Simulation summary

Ti4NiRu3 [Pmmm] by r2SCAN -> worst-axis ρ0λ 35.0 ×10⁻¹⁶ Ω m²
CaCu₅P₂ [Immm, orthorhombic] by r2SCAN -> worst-axis ρ0λ 15.9 ×10⁻¹⁶ Ω m²
MgZr₂Ru₅Si₂ [P4/mbm, tetragonal] by r2SCAN -> worst-axis ρ0λ 32.9 ×10⁻¹⁶ Ω m²
Ni3RhPt2 [P4/mmm] by r2SCAN -> worst-axis ρ0λ 9.82 ×10⁻¹⁶ Ω m², charge-current spin polarization Pj 24 %
TaPdSe₅ [Cmcm, orthorhombic] by r²SCAN+rVV10 -> worst-axis ρ0λ 639 ×10⁻¹⁶ Ω m²
CoRh₅Ga₆ [Immm, orthorhombic] by r2SCAN -> worst-axis ρ0λ 22.8 ×10⁻¹⁶ Ω m²
CeNpAsO [P21] by r²SCAN+rVV10 -> worst-axis ρ0λ 88.1 ×10⁻¹⁶ Ω m², charge-current spin polarization Pj 8 %
Nb₈V₂Mo [C2/m, monoclinic] by r2SCAN -> worst-axis ρ0λ 15.0 ×10⁻¹⁶ Ω m²
Y₂BiSb [I4₁/amd, tetragonal] by r²SCAN+rVV10 -> worst-axis ρ0λ 82.0 ×10⁻¹⁶ Ω m²
Y₄ZrSb₅ [I4/m, tetragonal] by r²SCAN+rVV10 -> worst-axis ρ0λ 35.5 ×10⁻¹⁶ Ω m²
BaMgRhIn3 [Pmma] by r2SCAN -> worst-axis ρ0λ 22.8 ×10⁻¹⁶ Ω m²
Sr2MnRh4Sb3 [P-4m2] by r2SCAN -> worst-axis ρ0λ 117 ×10⁻¹⁶ Ω m²
SrRhZn₂Ga [P4/mmm, tetragonal] by r2SCAN -> worst-axis ρ0λ 30.2 ×10⁻¹⁶ Ω m²
Zr₆Rh₅Zn [Immm, orthorhombic] by r2SCAN -> worst-axis ρ0λ 23.3 ×10⁻¹⁶ Ω m²
Ti₃Ni₂Au₃ [P6̄2m, hexagonal] by r2SCAN -> worst-axis ρ0λ 33.0 ×10⁻¹⁶ Ω m²
RhPt₆Sb [P4/mmm, tetragonal] by r2SCAN -> worst-axis ρ0λ 23.2 ×10⁻¹⁶ Ω m²
BaSrNi [C2/m, monoclinic] by r²SCAN+rVV10 -> worst-axis ρ0λ 102 ×10⁻¹⁶ Ω m²
Mg₃RhCu [Cmcm, orthorhombic] by r2SCAN -> worst-axis ρ0λ 19.5 ×10⁻¹⁶ Ω m²
La3Pt4Ga7 [C2/m] by r2SCAN -> worst-axis ρ0λ 32.2 ×10⁻¹⁶ Ω m²
Fe4Rh4Pd5 [I4/m] by r2SCAN -> worst-axis ρ0λ 14.3 ×10⁻¹⁶ Ω m², charge-current spin polarization Pj 60 %
Mg3Au4Ga4 [Immm] by r2SCAN -> worst-axis ρ0λ 16.1 ×10⁻¹⁶ Ω m²
CaY₃Bi₄ [P2/c, monoclinic] by r²SCAN+rVV10 -> worst-axis ρ0λ 54.5 ×10⁻¹⁶ Ω m²
Ba₂Pt₆BSb [R3̄m, rhombohedral] by r2SCAN -> worst-axis ρ0λ 45.4 ×10⁻¹⁶ Ω m²
Y₃HfSb₅ [P6₃/mcm, hexagonal] by r²SCAN+rVV10 -> worst-axis ρ0λ 50.7 ×10⁻¹⁶ Ω m²
YSc₃Zn₄ [P4/mmm, tetragonal] by r2SCAN -> worst-axis ρ0λ 15.3 ×10⁻¹⁶ Ω m²
Ta₂VRu [P4/mmm, tetragonal] by r2SCAN -> worst-axis ρ0λ 16.6 ×10⁻¹⁶ Ω m²
Zr₆MnSb₂ [P6̄2m, hexagonal] by r2SCAN -> worst-axis ρ0λ 92.5 ×10⁻¹⁶ Ω m²
Mg₃Cu₂ [P3̄m1, trigonal] by r2SCAN -> worst-axis ρ0λ 9.17 ×10⁻¹⁶ Ω m²
HfZrTiNi₂Pd₂As₄ [Pm, monoclinic] by r2SCAN -> worst-axis ρ0λ 308 ×10⁻¹⁶ Ω m²
SnSbSe3 [R3m] by r²SCAN+rVV10 -> worst-axis ρ0λ 23.8 ×10⁻¹⁶ Ω m²
HfTiW [Imma, orthorhombic] by r2SCAN -> worst-axis ρ0λ 13.1 ×10⁻¹⁶ Ω m²
La₅Pd₂Al₃ [Cmcm, orthorhombic] by r2SCAN -> worst-axis ρ0λ 42.0 ×10⁻¹⁶ Ω m²